| compound | space group | case | functional | remark | result |
|---|---|---|---|---|---|
| TlYFeCl6 | C2 | - | r²SCAN+U+rVV10 | - | Fe atomic magnetic moment μ(Fe) 3.63 μB |
| CuZnPdO4 | Imma | - | DFT-r2SCAN | - | total magnetic moment per atom 0.00 μB/atom |
| SrSc2(SeO3)4 | P-1 | H_i, at the chemical potential limit most favorable to the defect | r²SCAN with HSE06 band edges | - | defect formation energy of the +1 charge state for EF at the valence band edge -1.64 eV; defect formation energy of the 0 charge state for EF at the valence band edge 1.80 eV; defect formation energy of the -1 charge state for EF at the valence band edge 4.85 eV |
| CsTl2AlF6 | R-3m | - | DFT-r2SCAN | - | density of states effective mass for electrons 1.4 m0; effective DOS Nc (T = 300 K) 4e+19 cm^-3; splitting between the lowest and second-lowest conduction bands 0.65 eV; mh* 1.9 m0; m*_DOS,h 11 m0; valence band effective density of states Nv at 300 K 8.9e+20 cm^-3 |
| SrRh6Sn6 | Immm | - | DFT-r2SCAN | - | Vzz(Sr) -3.85 ×10²¹ V/m²; strontium electric field gradient (EFG) asymmetry parameter 0.02; Sr NQCC (absolute value) 28.4 MHz; highest-frequency Sr NQR line 4.73 MHz |
| CuInTe2(001) covered by InAs(100), lattice match 2 | - | - | r²SCAN+rVV10 | - | minimum distance across the interface 2.36 Å |
| C30H40N2O2S4 | P-1 | - | r²SCAN + spin-orbit coupling | - | VB spin splitting 0.00 meV; k-linear spin-splitting coefficient of the valence band 0.00 eV Å; spin-splitting energy ΔE (CB) 0.00 meV; spin-splitting parameter α of the conduction band 0.00 eV Å |
| Sr2YMn3O8 | P4/mmm | T = 300 K | r²SCAN+U | metallic, and in good metals electrons carry most of the heat; the lattice part leaves out scattering by electrons, so may be too high | lattice thermal conductivity along the a axis 5.5 W m-1 K-1; lattice thermal conductivity along [010] 5.5 W m-1 K-1; lattice thermal conductivity along the c axis 3.0 W m-1 K-1 |
| RbCdIrH6 | F-43m | - | DFT-r2SCAN | - | wavenumber of the lowest-lying optical phonon at the Brillouin zone centre (negative if imaginary) -45.44 cm⁻¹ |
| Sc4GeSeS2 | P2/m | - | DFT-r2SCAN | - | single-crystal elastic constant C44 74.7 GPa; single-crystal elastic constant C55 74.6 GPa; single-crystal elastic constant C66 62.5 GPa; single-crystal elastic constant C15 -18.9 GPa; single-crystal elastic constant C25 19.1 GPa; single-crystal elastic constant C35 2.2 GPa |
| Cs2PbSe2 | P21/c | (001) face | r²SCAN+rVV10 | - | surface formation energy 0.29 J m⁻² |
| Sr3CaO4 | Cmmm | free holes | r²SCAN + spin-orbit coupling | - | thermopower S with 1e+18 carriers/cm³ at 600 K 828 uV/K; thermopower S with 1e+19 carriers/cm³ at 600 K 629 uV/K; thermopower S with 1e+20 carriers/cm³ at 600 K 433 uV/K; thermopower S with 1e+21 carriers/cm³ at 600 K 246 uV/K |